{"compound": "Zr2Se3S", "system": "sheet, +1.5% biaxial strain in its plane", "method": "PBEsol", "calculated smallest valence-to-conduction band gap at the same k-point [eV]": 0.636}
{"compound": "cubic KRhO3", "space_group": "#221", "method": "r2SCAN", "density [g/cm³]": 5.25, "decomposition energy (negative if stable) [meV/atom]": 176, "cohesive energy [eV atom⁻¹]": 3.93, "density of states at the Fermi energy [per eV per atom]": 0.28}
{"compound": "O1-lithium titanium disulfide", "system": "under biaxial strain of +1.6% in the (11-20) plane, other dimensions fixed", "method": "PBEsol", "avg. NN distance rNN [angstrom]": 2.482, "shortest Li–X distance (X in the first shell) [angstrom]": 2.572, "longest Li bond length in the first coordination shell [angstrom]": 2.582}
{"compound": "CuMn3Ge4O12", "space_group": "Immm", "method": "r2SCAN", "calculated smallest direct band-gap energy Eg,dir [eV]": 0.43}
{"compound": "IrCu", "space_group": "P4/mmm", "method": "MACE-MPA-0 (machine-learned potential)", "stiffness matrix element C44 [GPa]": 110.7, "νH": 0.363, "polycrystalline longitudinal elastic wave velocity vl [km/s]": 4.369, "transverse wave speed cT in a polycrystalline solid [km/s]": 2.027, "θD from the mean sound velocity [K]": 286.9}
{"compound": "monoclinic LiBH3", "space_group": "#12", "method": "r2SCAN", "formation energy per atom [eV atom⁻¹]": -0.4}
{"compound": "K2MgPd2", "space_group": "P21/m", "method": "r2SCAN", "atomic volume [Å^3/atom]": 38}
{"compound": "tetragonal Co5Ga3", "space_group": "#123", "method": "r2SCAN", "density [g/cm³]": 8.94, "decomposition energy (negative if stable) [meV/atom]": 47, "cohesive energy [eV atom⁻¹]": 4.11, "density of states at the Fermi energy [per eV per atom]": 0.51}
{"compound": "orthorhombic LiN", "space_group": "#71", "method": "r2SCAN", "minimum plasma frequency over polarization directions [eV]": 2.13, "solar absorptance of a flat surface [%]": 45, "light transmittance τv of a layer of thickness 200 nm under daylight illumination [%]": 0.0}
{"compound": "rock-salt SnSe", "space_group": "Fm-3m", "method": "HSE06", "density [g/cm³]": 6.06, "decomposition energy (negative if stable) [meV/atom]": 40, "observed": "SnSe (Pnma): density = 6.18 g/cm³ (theoretical (fully dense) density)"}
{"compound": "tetragonal trichromium tetroxide", "space_group": "#141", "method": "r2SCAN", "density [g/cm³]": 5.08, "decomposition energy (negative if stable) [meV/atom]": 97, "cohesive energy [eV atom⁻¹]": 5.34}
{"compound": "orthorhombic K3NbWO7", "space_group": "#36", "method": "r2SCAN", "r2SCAN high-frequency relative permittivity": 4.10}
{"compound": "rhombohedral CSi7", "space_group": "#160", "method": "PBE", "atomic volume [Å^3/atom]": 18}
{"compound": "NiTiS3", "space_group": "C2/m", "method": "r2SCAN", "decomposition energy (negative if stable) [meV/atom]": 26, "density of states at the Fermi energy [per eV per atom]": 0.03}
{"compound": "tetragonal Y2OsTl", "space_group": "#123", "method": "r2SCAN", "density [g/cm³]": 10.10, "decomposition energy (negative if stable) [meV/atom]": 77, "cohesive energy [eV atom⁻¹]": 4.98, "density of states at the Fermi energy [per eV per atom]": 0.41}
{"compound": "rhombohedral NbMo2Te5I", "space_group": "#160", "system": "gap: HSE06, wavelength: 589, thickness: 500", "method": "r2SCAN+rVV10 with independent particles and HSE06's gap", "polarization-dependent absorption edge shift [eV]": 0.04, "α at λ = 589 nm [per μm]": 39.79, "photovoltaic efficiency limit for an absorber thickness of 500 nm [%]": 9.4, "high-frequency dielectric constant ε∞ in the independent-particle approximation": 14.76}